DFT results

formula & space group & case & method & remark & CBM effective mass [m_e] \\
\hline
BeTe & F-43m & +0.8% biaxial strain in the (111) plane & mBJ & - & 0.41 \\
C15H7F3N2OS & P-1 & - & r2SCAN+rVV10 & - & 8.00 \\
sodium yttrium plutonium telluride Na3YPu2Te6 & C2/m & - & r2SCAN+rVV10 & - & 31.00 \\
cesium nickel iridium fluoride CsNiIrF6 & Imma & - & r2SCAN+U & - & 2.90 \\
VO2F & Cc & - & DFT-r2SCAN & - & 1.10 \\
KTP-type KCr(PO4)F & - & - & r2SCAN+U & - & 5.30 \\
Ca4(CN2)N2 & Pnma & - & DFT-r2SCAN & - & 0.60 \\
NbOBr2I & C2/m & - & HSE06+D3(BJ) & doubtful & 1.08 \\
scandium osmium oxide ScOsO4 & P21/c & - & DFT-r2SCAN & - & 2.00 \\
C15H8O4 & P-1 & - & r2SCAN+rVV10 & - & 2.80 \\
Na2SiMoN4 & I-4 & +1.5% biaxial strain in the (001) plane & DFT-PBEsol & - & 2.08 \\
CsAs2Se4 & P-1 & - & r2SCAN+rVV10 & - & 0.79 \\
strontium copper indium sulfide SrCu3InS4 & Ama2 & - & DFT-PBEsol & - & 0.19 \\
lithium chromium oxide Li4CrO4 & Cmcm & - & r2SCAN+U & - & 3.70 \\
BaZn(CO3)2 & R-3 & - & DFT-r2SCAN & - & 0.79 \\
Li8SbS6 & R-3 & - & DFT-r2SCAN & - & 2.70 \\